Simulation summary

r²SCAN+rVV10 shifted to the HSE06 gap predicts that IrO(Se2O5)(SeO3) [Cc] has a long-wavelength index of refraction of 3.10, an ε_inf of 9.59, a n at 589 nm of 2.36, an optical birefringence (λ → ∞) of 0.851, a birefringence value (Δn) at λ = 589 nm of 1.009 and a photon energy at which the direct absorption coefficient reaches 1 μm⁻¹ of 1.07 eV.

r²SCAN+rVV10 shifted to the HSE06 gap gives AlCs3As2 [P2_1/c, No. 14] a long-wavelength index of refraction of 2.39, an ε_inf of 5.73, a n at 589 nm of 2.84, an optical birefringence (λ → ∞) of 0.308, a birefringence value (Δn) at λ = 589 nm of 0.575 and a photon energy at which the direct absorption coefficient reaches 1 μm⁻¹ of 1.89 eV.

r²SCAN shifted to the HSE06 gap predicts that Eu2BrClF2 [P4mm, No. 99] has a long-wavelength index of refraction of 1.81, an ε_inf of 3.27, a n at 589 nm of 1.85, an optical birefringence (λ → ∞) of 0.042, a birefringence value (Δn) at λ = 589 nm of 0.051 and a reciprocal dispersive power of 26.

r²SCAN+rVV10 shifted to the HSE06 gap predicts that C5H3ClN2O2 [P21/c] has a long-wavelength index of refraction of 1.84, an ε_inf of 3.37, a n at 589 nm of 1.90, an optical birefringence (λ → ∞) of 0.404, a birefringence value (Δn) at λ = 589 nm of 0.453 and a reciprocal dispersive power of 17.

r²SCAN+rVV10 shifted to the HSE06 gap predicts that SnS2 (tin disulfide) [R-3m, No. 166] has a long-wavelength index of refraction of 2.58, an ε_inf of 6.66, a n at 589 nm of 2.74, an optical birefringence (λ → ∞) of 0.160, a birefringence value (Δn) at λ = 589 nm of 0.182 and a photon energy at which the direct absorption coefficient reaches 1 μm⁻¹ of 2.76 eV. When SnS2 (CdI2 type, P-3m1) is measured, the size of the birefringence is 0.69 (single crystal, at 690 nm). When SnS2 (P-3m1) is measured, the refractive index is 2.85 (at 589 nm, middle principal value) and the electronic permittivity is 7.6 (in the basal plane, infrared reflectivity).

r²SCAN shifted to the HSE06 gap gives SrF3 [P2_1/m, No. 11] a long-wavelength index of refraction of 1.68, an ε_inf of 2.83, a n at 589 nm of 1.75, an optical birefringence (λ → ∞) of 0.623, a birefringence value (Δn) at λ = 589 nm of 0.767 and a photon energy at which the direct absorption coefficient reaches 1 μm⁻¹ of 3.97 eV.

r²SCAN shifted to the HSE06 gap predicts that PdSrTeO6 [P312, No. 149] has a long-wavelength index of refraction of 2.10, an ε_inf of 4.40, a n at 589 nm of 2.19, an optical birefringence (λ → ∞) of 0.209, a birefringence value (Δn) at λ = 589 nm of 0.256 and a reciprocal dispersive power of 15.

r²SCAN+rVV10 shifted to the HSE06 gap gives C22H26CuF6N6O2Si [P-1, No. 2] a long-wavelength index of refraction of 1.72, an ε_inf of 2.95, a n at 589 nm of 1.76, an optical birefringence (λ → ∞) of 0.351, a birefringence value (Δn) at λ = 589 nm of 0.400 and a reciprocal dispersive power of 23.

r²SCAN+U shifted to the HSE06 gap gives VFeZnO4 [C2/m, No. 12] a long-wavelength index of refraction of 2.26, an ε_inf of 5.10, a n at 589 nm of 2.65, an optical birefringence (λ → ∞) of 0.120, a birefringence value (Δn) at λ = 589 nm of 0.352 and a photon energy at which the direct absorption coefficient reaches 1 μm⁻¹ of 1.85 eV.

r²SCAN+U shifted to the HSE06 gap gives V2O3F3 [P1, No. 1] a long-wavelength index of refraction of 2.08, an ε_inf of 4.33, a n at 589 nm of 2.24, an optical birefringence (λ → ∞) of 0.422, a birefringence value (Δn) at λ = 589 nm of 0.520 and a reciprocal dispersive power of 6.0.

r²SCAN shifted to the HSE06 gap predicts that Hf2La2O5S2 [I4/mmm, No. 139] has a long-wavelength index of refraction of 2.18, an ε_inf of 4.75, a n at 589 nm of 2.25, an optical birefringence (λ → ∞) of 0.014, a birefringence value (Δn) at λ = 589 nm of 0.022 and a reciprocal dispersive power of 24.

r²SCAN+rVV10 shifted to the HSE06 gap predicts that C12H12N2O6 [P-1, No. 2] has a long-wavelength index of refraction of 1.74, an ε_inf of 3.04, a n at 589 nm of 1.79, an optical birefringence (λ → ∞) of 0.441, a birefringence value (Δn) at λ = 589 nm of 0.488 and a reciprocal dispersive power of 23.